According to PBEsol, O6RuSr2Zr in P4/mmm, no. 123 (remark: doubtful; another spin order may be lower) has a magnetic moment of 0.52 μB/formula unit.
At the r2SCAN level, Fe2PdPt in P4/mmm shows a magnetic moment of 7.11 μB/formula unit.
According to r2SCANh, As8HgMg3Sn4 in P-4, no. 81 has a magnetic moment of 0.00 μB/formula unit.
At the PBE level, Heusler MnCo2Si in Fm-3m shows a magnetic moment of 5.00 μB/formula unit.
According to vdW-DF3-opt2, Ag3Cl4Cs5 in P-3m1, no. 164 has a magnetic moment of 0.00 μB/formula unit.
According to r2SCAN+D4, AuGeTe in Pmn21, no. 31 has a magnetic moment of 0.00 μB/formula unit.
At the r2SCAN level, AuF4Li in C2/m, no. 12 shows a magnetic moment of 0.00 μB/formula unit.
At the PBE level, Ir2Si2Sr in I4/mmm, no. 139 shows a magnetic moment of 0.00 μB/formula unit.
According to r2SCAN, Ag2O3Pd in R32, no. 155 has a magnetic moment of 0.00 μB/formula unit.
According to r2SCAN, Cr2NiTe3 in R-3c, no. 167 has a magnetic moment of 6.0 μB/formula unit.
According to r2SCAN+rVV10, Sr4BiSe2 in Cmcm has a magnetic moment of 0.00 μB/formula unit.
According to r2SCAN+rVV10, B6P in R-3m has a magnetic moment of 0.00 μB/formula unit.
According to r2SCAN+U, O4Tl2V in P21/m, no. 11 has a magnetic moment of 0.00 μB/formula unit.
According to r2SCAN, Cr2Si2Th in I4/mmm, no. 139 has a magnetic moment of 0.00 μB/formula unit.
According to r2SCAN+rVV10, CsMoRbSe4 in Pnma, no. 62 has a magnetic moment of 0.00 μB/formula unit.
At the r2SCAN level, AlC2KN4 in I41/acd, no. 142 shows a magnetic moment of 0.00 μB/formula unit.
At the r2SCAN level, Hf2O5Pd in P1, no. 1 shows a magnetic moment of 0.00 μB/formula unit.
According to r2SCAN, CaBe2Ge2-type As2Pt2Sr has a magnetic moment of 0.00 μB/formula unit.
At the r2SCAN level, Co3InSe4 in C2, no. 5 shows a magnetic moment of 0.00 μB/formula unit.
According to r2SCAN, Nb3V in Fm-3m, no. 225 has a magnetic moment of 0.00 μB/formula unit.
According to r2SCAN, La3NSb in R-3m, no. 166 (remark: the magnetic order is undecided) has a magnetic moment of 0.33 μB/formula unit.
At the PBE level, Ac2AgAu in Fm-3m, no. 225 shows a magnetic moment of 0.00 μB/formula unit.
According to r2SCAN+rVV10, CaBi2S4 in R-3m has a magnetic moment of 0.00 μB/formula unit.
According to r2SCAN, Cu2P2Zr in P-3m1, no. 164 has a magnetic moment of 0.00 μB/formula unit.
At the PBEsol level, Ca4Pb3Sn in P4/mmm, no. 123 shows a magnetic moment of 0.00 μB/formula unit.
At the r2SCAN level, O9Se2Sr3 in P63/mmc, no. 194 shows a magnetic moment of 0.00 μB/formula unit.
At the r2SCAN level, boron subarsenide (AsB6) shows a magnetic moment of 0.00 μB/formula unit.
At the r2SCAN+rVV10 level, Mo2O7Rb2 in Ama2, no. 40 shows a magnetic moment of 0.00 μB/formula unit.
At the HSE12 level, Co2Sb2Zr in I4/mmm, no. 139 (remark: doubtful: it relaxed to a cell whose proportions differ from the given one's by over 8%; another spin order may be lower) shows a magnetic moment of 2.79 μB/formula unit.
At the r2SCAN level, Cu6O8Y in Fm-3m, no. 225 shows a magnetic moment of 0.93 μB/formula unit.
At the r2SCAN+rVV10 level, As2Mg3 in C2/m, no. 12 shows a magnetic moment of 0.00 μB/formula unit.
At the r2SCAN+rVV10 level, YAu4P2F in Pmmn shows a magnetic moment of 0.00 μB/formula unit.